DFT results

When InCrF6 [No. 148] (T/K = 300) is calculated with r2SCAN+U, the phonon thermal conductivity in the a direction inside one 100 nm grain is 4.0 W m-1 K-1, the lattice thermal conductivity along the b axis within a single 100 nm grain is 4.0 W m-1 K-1 and the κL along c in a single 100 nm grain is 5.6 W m-1 K-1.
When α-BeCl2 (T/K = 300) is calculated with r2SCAN+rVV10, the phonon thermal conductivity in the a direction inside one 100 nm grain is 0.83 W m-1 K-1, the lattice thermal conductivity along the b axis within a single 100 nm grain is 0.69 W m-1 K-1 and the κL along c in a single 100 nm grain is 10 W m-1 K-1.
When RbK2Zn2F7 [I4/mmm] (at 300 K) is calculated with r2SCAN, the phonon thermal conductivity in the a direction inside one 100 nm grain is 2.1 W m-1 K-1, the lattice thermal conductivity along the b axis within a single 100 nm grain is 2.1 W m-1 K-1 and the κL along c in a single 100 nm grain is 1.1 W m-1 K-1.
We ran r2SCAN+rVV10 on Ga2Se5 [No. 87] (T/K = 300) and found that its phonon thermal conductivity in the a direction inside one 100 nm grain is 1.9 W m-1 K-1, its lattice thermal conductivity along the b axis within a single 100 nm grain is 1.9 W m-1 K-1 and its κL along c in a single 100 nm grain is 3.0 W m-1 K-1.
When LaAl(BO3)2 [R-3] (at 300 K) is calculated with r2SCAN, the phonon thermal conductivity in the a direction inside one 100 nm grain is 5.0 W m-1 K-1, the lattice thermal conductivity along the b axis within a single 100 nm grain is 5.0 W m-1 K-1 and the κL along c in a single 100 nm grain is 2.7 W m-1 K-1.
We ran r2SCAN on AgZn2WO6 [No. 1] (T/K = 300) and found that its phonon thermal conductivity in the a direction inside one 100 nm grain is 2.6 W m-1 K-1, its lattice thermal conductivity along the b axis within a single 100 nm grain is 2.6 W m-1 K-1 and its κL along c in a single 100 nm grain is 2.3 W m-1 K-1.
When AgCuVO4 [Pnma] (at 300 K) is calculated with r2SCAN, the phonon thermal conductivity in the a direction inside one 100 nm grain is 1.5 W m-1 K-1, the lattice thermal conductivity along the b axis within a single 100 nm grain is 1.7 W m-1 K-1 and the κL along c in a single 100 nm grain is 1.3 W m-1 K-1.
We ran r2SCAN on NaNiIO6 [No. 149] (T/K = 300) and found that its phonon thermal conductivity in the a direction inside one 100 nm grain is 12 W m-1 K-1, its lattice thermal conductivity along the b axis within a single 100 nm grain is 12 W m-1 K-1 and its κL along c in a single 100 nm grain is 1.2 W m-1 K-1.
We ran r2SCAN+U on CoFeAlO4 [No. 91] (T/K = 300) and found that its phonon thermal conductivity in the a direction inside one 100 nm grain is 7.8 W m-1 K-1, its lattice thermal conductivity along the b axis within a single 100 nm grain is 7.8 W m-1 K-1 and its κL along c in a single 100 nm grain is 8.7 W m-1 K-1.
When TlLuSe2 [No. 166] (T/K = 600) is calculated with r2SCAN+rVV10, the phonon thermal conductivity in the a direction inside one 100 nm grain is 0.70 W m-1 K-1, the lattice thermal conductivity along the b axis within a single 100 nm grain is 0.70 W m-1 K-1 and the κL along c in a single 100 nm grain is 0.47 W m-1 K-1.
We ran r2SCAN on Ce3AgSiS7 [No. 173] (T/K = 300) and found that its phonon thermal conductivity in the a direction inside one 100 nm grain is 0.98 W m-1 K-1, its lattice thermal conductivity along the b axis within a single 100 nm grain is 0.98 W m-1 K-1 and its κL along c in a single 100 nm grain is 2.2 W m-1 K-1.
When BiB2O4(OH) [No. 144] (T/K = 300) is calculated with r2SCAN, the phonon thermal conductivity in the a direction inside one 100 nm grain is 0.91 W m-1 K-1, the lattice thermal conductivity along the b axis within a single 100 nm grain is 0.91 W m-1 K-1 and the κL along c in a single 100 nm grain is 1.8 W m-1 K-1.